DFT results

| compound | space group | case | functional | CBM depth below vacuum [eV] |
|---|---|---|---|---|
| V2SiO5 | Fddd | (011) surface, ending in half a plane of V over O, from the bulk band edges | r2SCAN+U | 4.20 |
| La2Mn2O3Se2 | I4/mmm | (101) surface, ending in half a plane of MnO over La, from the bulk band edges | DFT-r2SCAN | 1.81 |
| C4H10N2O10Zn | C2/c | (001) surface, ending in H over O and H, from the bulk band edges | r2SCAN+rVV10 | 3.20 |
| AlVO4 | Cmcm | (110) surface, 9.1 Å film | TASK | 6.21 |